CuCrTaO₆ in P4₂nm, tetragonal
functional: r2SCAN+U
valence band effective density of states Nv at room temperature: 1.4e+20 cm⁻³
energy separation to the next valence band of the same spin: 0.00 eV
E_VBM − E_VBM(opposite spin): 0.44 eV

ZnCrSiO₅ in P1̄, triclinic
functional: r2SCAN+U
valence band effective density of states Nv at room temperature: 1.3e+20 cm⁻³
energy separation to the next valence band of the same spin: 0.07 eV
E_VBM − E_VBM(opposite spin): 0.58 eV

Lu₂CuB₄O₁₀ in P2₁/c, monoclinic
functional: r²SCAN
valence band effective density of states Nv at room temperature: 2.4e+21 cm⁻³
energy separation to the next valence band of the same spin: 0.00 eV
E_VBM − E_VBM(opposite spin): 0.33 eV

litidionite (KNaCuSi₄O₁₀)
functional: r²SCAN
valence band effective density of states Nv at room temperature: 5.2e+20 cm⁻³
energy separation to the next valence band of the same spin: 0.00 eV
E_VBM − E_VBM(opposite spin): 0.23 eV

C8H20F6N4O6PRh2 in P-1
functional: r2SCAN+rVV10
valence band effective density of states Nv at room temperature: 1e+21 cm⁻³
energy separation to the next valence band of the same spin: 0.01 eV
E_VBM − E_VBM(opposite spin): 0.01 eV

Cs7Fe2O8 in P21/c
functional: r2SCAN+U
valence band effective density of states Nv at room temperature: 4.8e+20 cm⁻³
energy separation to the next valence band of the same spin: 0.00 eV
E_VBM − E_VBM(opposite spin): 0.69 eV

La6OsO12 in R-3
functional: r²SCAN
valence band effective density of states Nv at room temperature: 3.3e+20 cm⁻³
energy separation to the next valence band of the same spin: 0.00 eV
E_VBM − E_VBM(opposite spin): 1.16 eV

Ce₂HS₂F in P6̄m2, hexagonal
functional: r²SCAN
valence band effective density of states Nv at room temperature: 1.4e+21 cm⁻³
energy separation to the next valence band of the same spin: 0.33 eV
E_VBM − E_VBM(opposite spin): 1.88 eV

MnInO3 in P63cm
functional: r2SCAN+U
valence band effective density of states Nv at room temperature: 6.1e+20 cm⁻³
energy separation to the next valence band of the same spin: 0.00 eV
E_VBM − E_VBM(opposite spin): 0.49 eV

Fr₃CoBr₅ in I4/mcm, tetragonal
functional: r2SCAN+U+rVV10
valence band effective density of states Nv at room temperature: 5.3e+20 cm⁻³
energy separation to the next valence band of the same spin: 0.00 eV
E_VBM − E_VBM(opposite spin): 0.01 eV

NiTi2O2(PO4)2 in P21/c
functional: r2SCAN+U
valence band effective density of states Nv at room temperature: 1e+20 cm⁻³
energy separation to the next valence band of the same spin: 0.00 eV
E_VBM − E_VBM(opposite spin): 0.25 eV

Pb₃Mn₅V₂O₁₆ in P3̄m1, trigonal
functional: r2SCAN+U
valence band effective density of states Nv at room temperature: 4.7e+20 cm⁻³
energy separation to the next valence band of the same spin: 0.00 eV
E_VBM − E_VBM(opposite spin): 1.40 eV